According to DFT (r2SCAN), La2UZrN4 in P2/m has an absolute value of the spin moment μ_S at the U site (SOC included) of 0.71 Bohr magnetons.
According to DFT (r2SCAN), the Ti-Ta-Rh compound Ti8Ta2Rh in C2/m, #12 has an absolute value of the spin moment μ_S at the Ti site (SOC included) of 0.28 Bohr magnetons.